Calculated properties

hexagonal MoTe₂(0001)/AgI(110), coincidence cell 3
functional: r²SCAN+rVV10 with HSE06 band edges
VBO (film relative to the substrate): 0.426 eV
CBO (film relative to the substrate): -0.641 eV

cubic CdS(110)/Ba₃MgNb₂O₉(112̄0)
functional: r²SCAN+rVV10 with HSE06 band edges
VBO (film relative to the substrate): 1.37 eV
CBO (film relative to the substrate): -0.776 eV

Rb₂PtC₂(101̄0)/trigonal Si₃N₄(101̄0)
functional: r²SCAN+rVV10 with HSE06 band edges
VBO (film relative to the substrate): 0.958 eV
CBO (film relative to the substrate): -3.70 eV

In₆WO₁₂(0001)/PtF₄(100)
functional: r²SCAN+rVV10 with HSE06 band edges
VBO (film relative to the substrate): 1.31 eV
CBO (film relative to the substrate): 1.73 eV

AgI(110)/ZnSnSb₂(110)
functional: r²SCAN+rVV10 with dielectric-dependent hybrid r²SCAN band edges
remark: not checked against measurements
VBO (film relative to the substrate): -1.59 eV
CBO (film relative to the substrate): 1.06 eV

CuBr(110)/CdSiAs₂(110)
functional: r²SCAN+rVV10 with HSE06 band edges
remark: this method missed its lab check
VBO (film relative to the substrate): -0.41 eV
CBO (film relative to the substrate): 0.32 eV

GeSe(100)/TiS₂(0001)
functional: r²SCAN+rVV10 with HSE06 band edges
VBO (film relative to the substrate): 0.304 eV
CBO (film relative to the substrate): 1.02 eV

P63/m Si3N4(11-20) on R-3m RbLuO2(0001)
functional: r²SCAN+rVV10 with HSE06 band edges
VBO (film relative to the substrate): -3.24 eV
CBO (film relative to the substrate): -2.62 eV